| Formula | Space group | Theory | Remark | Result |
|---|---|---|---|---|
| trigonal InGeS3 | P-31m | r²SCAN+rVV10 | - | magnetic moment 0.00 μB per formula unit |
| cubic TbNaCs2Cl6 | Fm-3m | r²SCANh | other calculations of this phase find no net moment | total magnetic moment 6.0 μB per formula unit |
| monoclinic Zn2SiO4 | P2_1/c | r2SCAN | - | magnetic moment per formula unit 0.00 μB |
| trigonal Ta2Cs3As4O12Cl | P-3 | r2SCAN | - | total spin moment 0.00 μB/formula unit |
| CaLaCo4Zn6 | Cmmm | r2SCAN | - | magnetic moment 0.00 μB per formula unit |
| orthorhombic LiAsTeS | Pmc2_1 | r²SCAN+D4 | - | magnetic moment 0.00 μB/formula unit |
| sulvanite NbCu3Te4 | P-43m | r2SCAN | - | total magnetic moment 0.00 μB per formula unit |
| tetragonal Sc2SrBa2O6 | I4/mmm | r2SCAN | - | net magnetic moment 0.00 μB/formula unit |
| BaLaNiRuO6 | I-4 | PBEsol | doubtful: a missing or small moment may come from starting with too little spin, or none; other calculations of this phase find no net moment | magnetic moment 1.75 μB/formula unit |
| orthorhombic CoFe2 | Fmmm | r2SCAN | another spin order may be lower | magnetic moment per formula unit 7.15 μB |
| InTaO3 | P4mm | PBE | - | net magnetic moment 0.00 μB per formula unit |
| monoclinic CrInCl6 | C2 | r2SCAN | - | net moment 0.00 μB/formula unit |
| tetragonal Ni4CaP2 | P4_2/mnm | r2SCAN | - | total magnetic moment 0.00 μB/formula unit |
| monoclinic VMn2O5 | C2/c | r²SCAN+rVV10 | - | total magnetic moment 0.00 μB/formula unit |
| rhombohedral Ti7ZrScAuCd6O24 | R3 | r2SCAN | - | magnetic moment 0.00 μB/formula unit |
| triclinic PtCdMgO4 | P1 | r2SCAN | - | magnetic moment per formula unit 0.00 μB |